Calculated properties

crystal & space group & method & result \\
\hline
Cu2WS4 & I-42m & r2SCAN+rVV10 & energy of exfoliation 18.9 meV/Å^2; exfoliation energy per atom 79 meV/atom; ionisation energy of the monolayer 5.87 eV \\
MnTe2 & P-3m1 & r2SCAN+rVV10 & energy of exfoliation 24.6 meV/Å^2; exfoliation energy per atom 109 meV/atom; monolayer density of states at the Fermi level 0.39 per eV per atom; monolayer WF 4.86 eV; net magnetic moment of the monolayer 3.08 μB per formula unit \\
MgSnGe2Cl8 & P-1 & r2SCAN+rVV10 & energy of exfoliation 16.8 meV/Å^2; exfoliation energy per atom 67 meV/atom; exfoliation energy E_exf with the layer frozen at its bulk geometry 23.5 meV/Å^2 \\
Bi2Se2S & R3m & r2SCAN+rVV10 & energy of exfoliation 18.2 meV/Å^2; exfoliation energy per atom 53 meV/atom; work function difference ΔΦ between the two faces of the monolayer 0.35 eV \\
CrSbS4 & C2/m & r2SCAN+rVV10 & energy of exfoliation 17.2 meV/Å^2; exfoliation energy per atom 62 meV/atom; exfoliation energy for a more favorable stacking order 17.6 meV/Å^2 \\
Hf3NbSe8 & R-3m & r2SCAN+rVV10 & energy of exfoliation 18.1 meV/Å^2; exfoliation energy per atom 71 meV/atom; exfoliation energy for a more favorable stacking order 20.2 meV/Å^2; monolayer density of states at the Fermi level 0.17 per eV per atom \\
BiAuO3 & Pnma & r2SCAN+rVV10 & energy of exfoliation 46.7 meV/Å^2; exfoliation energy per atom 181 meV/atom; ionisation energy of the monolayer 5.84 eV; E_vac − E_CBM (monolayer) 4.52 eV \\
CaVBr4 & C2/m & r2SCAN+U+rVV10 & energy of exfoliation 11.4 meV/Å^2; exfoliation energy per atom 53 meV/atom; exfoliation energy for a more favorable stacking order 11.7 meV/Å^2; ionisation energy of the monolayer 6.13 eV \\